orpiment (arsenic trisulfide), temperature: 600, bands: hse06, doping: 21 by Boltzmann transport with scattering in proportion to the density of states (r2SCAN's bands fitted to HSE06's, with spin-orbit coupling) -> thermopower at 600 K for electron doping of 10²¹ cm⁻³ in the DOS scattering model -122 uV/K, p-type Seebeck coefficient S (p = 10²¹ cm⁻³, T = 600 K, τ⁻¹ ∝ DOS) 37 uV/K
Ba2Pt (R-3m) by r2SCAN+rVV10 -> sliding energy barrier 0.81 meV/Å^2, barrier height for layer gliding (at the higher-barrier gap where there are two) 0.81 meV/Å^2